Compound; Symmetry; Case; Method; Remark; Result
BiMoTi4; C2/m, no. 12; (010) facet, 6.8-Å-thick slab; HSE06; doubtful: it includes the strain energy of another functional's geometry; surface energy 2.01 J/m²
aluminium antimonate (AlSbO4); Cmmm, no. 65; temperature: 300; Boltzmann equation in PET-MAD, on a structure that the potential relaxed and DFT didn't; -; "share of the lattice thermal conductivity that is tunnelling between modes at 300 K by the Boltzmann equation in a learned potential 0.66 %; share of the heat-carrying phonons' scattering that is by four-phonon collisions at 300 K by the Boltzmann equation in a learned potential 2.4 %; free path beyond which half of the heat is carried at 300 K by the Boltzmann equation in a learned potential 64.8 nm; lattice thermal conductivity along a at 300 K by the Boltzmann equation in a learned potential 26.83 W/(m K); lattice thermal conductivity along b at 300 K by the Boltzmann equation in a learned potential 40.60 W/(m K); lattice thermal conductivity along c at 300 K by the Boltzmann equation in a learned potential 55.21 W/(m K)"
Au5Lu; F-43m, no. 216; -; MS1; -; energy of formation -0.47 eV per atom
SnGe; Pmma; -; r2SCAN; -; "shear modulus 33 GPa; Young's modulus 83 GPa"
AlAs3In2; I-4m2, no. 119; In vacancy (V_In); r2SCAN+rVV10 with HSE06 band edges; further charges may be stable; "transition level above valence band (+1/-1) 0.73 eV; transition level below conduction band (+1/-1) 0.39 eV; transition level above valence band (-1/-3) 0.83 eV; transition level below conduction band (-1/-3) 0.29 eV"
AsLi2PSr2; P-6m2, no. 187; -; r2SCAN; -; "electron mass (in the ab plane) 0.37 m_e; electron mass (along c) 1.1 m_e"
Si(100)/BaO2(001); -; -; r2SCAN+rVV10 with HSE06 band edges; -; "valence offset (film less substrate) 3.66 eV; conduction offset (film less substrate) 0.923 eV"
AcCu2Zn9; I4_1/amd, no. 141; (110) facet; r2SCAN; -; work function 3.54 eV
Rh2Sn; Pnma, no. 62; -; r2SCAN; -; "mean Bader charge (Rh) -0.42 e; mean Bader charge (Sn) 0.85 e"
CoSiTa; Pnma, no. 62; -; r2SCAN; -; volume 13.0 Å³ per atom
AlNi; R-3m, no. 166; -; r2SCAN; -; lowest optical phonon at the zone centre (negative if imaginary) 199.4 cm⁻¹
H4MgNdNi4; Pmn2_1, no. 31; -; r2SCAN; -; net moment without 4f moments 0.00 μB per formula unit
Mo2Ni3O11Te; C2/m, no. 12; -; r2SCAN+U; -; distance to the next valence band of its spin 0.03 eV
FeO6Sr2Y; Fm-3m, no. 225; -; MACE-MPA-0+D3(BJ) (machine-learned potential); -; "shear modulus (Hill average) 60.89 GPa; Young's modulus (Hill average) 157.2 GPa; elastic constant C11 223.6 GPa; elastic constant C12 75.84 GPa; elastic constant C44 53.50 GPa; Poisson's ratio (Hill average) 0.291"
CaInSn; P6_3mc, no. 186; -; r2SCAN; -; bulk modulus 41 GPa
lithium nitridotungstate (Li6WN4); P4_2/nmc, no. 137; conduction electrons; r2SCAN with spin–orbit coupling; -; "highest power factor over relaxation time (300 K) 11 ×10¹⁰ W/(m K² s); highest power factor over relaxation time (600 K) 29 ×10¹⁰ W/(m K² s); highest power factor over relaxation time (900 K) 38 ×10¹⁰ W/(m K² s)"